- lanthanum copper oxytelluride in P4/nmm: r2SCAN shifted to the HSE06 gap calculated optical absorption onset relative to E_g 0.19 eV, absorption threshold for vertical transitions at α = 10 μm⁻¹ 3.24 eV, absorption coefficient at 589 nm from direct transitions 0.00 per μm, ideal solar cell efficiency for a 0.5 μm thick absorber with direct absorption only 13.5 %
- ordered NbAl0.5Ga0.5 in P2/c, (2,2) superlattice: r²SCAN theoretical density 7.030 g/cm³, mean nearest-neighbour distance 2.537 Å, cell length a 5.181 Å, length of lattice vector b 5.179 Å, cell length c 10.28 Å, cell angle beta (conventional cell) 104.6 °
- YWC2 in Pnma: r²SCAN plasma frequency 3.21 eV, Fermi velocity v_F (rms) 4.29 ×10⁵ m/s, resistivity–mean free path product (ρλ) 22.0 ×10⁻¹⁶ Ω m², ω_p,min 2.39 eV, max. plasma freq. 3.78 eV, product of resistivity and electron mean free path along the most favourable axis 17.1 ×10⁻¹⁶ Ω m²
- HgIn4P4S in R3m: r2SCAN + SOC (remark: The undoped crystal's own electrons and holes change the coefficient by 10 μV/K or more up to 10¹⁸ per cm³ at 900 K, and the second set's often at heavier doping and lower temperature too. Those values hang on the gap, and on giving electrons and holes the same relaxation time. r2SCAN usually makes a gap too narrow. HSE06 gives these bands a gap of 1.16 eV) thermopower S (undoped, a direction, 600 K) -437 μV/K, thermopower S (undoped, a direction, 900 K) -282 μV/K, intrinsic c-axis thermopower at 600 K -641 μV/K, intrinsic c-axis thermopower at 900 K -423 μV/K
- ZnSb2Te in R3m: PBEsol+D3 G_VRH 19.32 GPa, E_VRH 51.28 GPa, single-crystal elastic constant C11 75.48 GPa, single-crystal elastic constant C12 37.95 GPa, single-crystal elastic constant C13 33.78 GPa, single-crystal elastic constant C33 83.28 GPa
- Ba7Al(BO3)6 in R-3: r²SCAN net spin moment 0.03 μB/atom
- Ce3Al in Pm-3m: r²SCAN volume-normalized absorption cross section of a small nanosphere in water (400–700 nm) 14 μm²/μm³, volume-normalized absorption cross section of a small nanosphere in water (700–1350 nm) 3.1 μm²/μm³
- La2PdAu3Sn2 in P3m1: r²SCAN compression modulus 88 GPa
- ThPt2Si2 in P4/nmm: r²SCAN elastic tensor component C11 278 GPa, elastic tensor component C12 108 GPa, elastic tensor component C13 146 GPa, elastic tensor component C33 274 GPa, elastic tensor component C44 95.3 GPa, elastic tensor component C66 44.9 GPa
- KTbS2 in R-3m: HSE (remark: 4f levels left out) calculated VBM–CBM gap 3.19 eV
- amorphous Hf76Al16Ti8 oxide: r2SCAN+rVV10 (remark: a learned potential made the glass; this method failed its lab check; its conductivities tend to be low) Allen-Feldman thermal conductivity at 100 K 0.390 W/m-K, Allen-Feldman thermal conductivity at 150 K 0.553 W/m-K, Allen-Feldman thermal conductivity at 200 K 0.681 W/m-K, Allen-Feldman thermal conductivity at 250 K 0.776 W/m-K, Allen-Feldman thermal conductivity at 400 K 0.933 W/m-K, Allen-Feldman thermal conductivity at 500 K 0.983 W/m-K
- Na3MnNp2Te6 in C2/m: r2SCAN+rVV10 manganese electric field gradient (V_zz) 0.09 ×10²¹ V/m², Mn-site field-gradient asymmetry parameter 0.41, modulus of the manganese nuclear quadrupole coupling e²Qq/h 0.753 MHz, frequency of the uppermost Mn NQR line 0.219 MHz
- CaGaGe in Imm2: r²SCAN 4p orbital population per Ge atom (occupied states) 3.4, germanium 4p band centre (filled states only, Fermi level at zero) -3.30 eV
- yttrium diselenide in P2_1/c: r²SCAN mean Bader basin volume V_Bader of Y 15.0 Å³, mean Bader basin volume V_Bader of Se 27.4 Å³
- NiTaO(PO4)2 in Pnma: r2SCAN+U maximum spin moment within an atomic sphere 1.81 μB, avg. spin splitting (VBM − 1 eV to VBM) 0.008 eV, avg. spin splitting (CBM to CBM + 1 eV) 0.00 eV, energy change from the most favourable altermagnetic order to the most favourable competing order 0.5 meV per magnetic atom
- MoAu3 in P6_3/mmc: r²SCAN volume per atom 17.1 Å³ per atom